First-principles data

When CuPdO2 (Pmmm) (double counting: following, kelvin: 600) is calculated with PBEsol+DMFT at 600 K, the DMFT magnetic-ion character of the band-edge states (lesser of the two edge values, 0 if there is no gap or a broad band defines it) is 3 %. We ran PBEsol+DMFT at 600 K with a fixed double counting on tetragonal LaCoGe (P4/nmm) (double counting: fixed, kelvin: 600) and found that its DMFT magnetic-ion character of the band-edge states (lesser of the two edge values, 0 if there is no gap or a broad band defines it) is 0.0 %.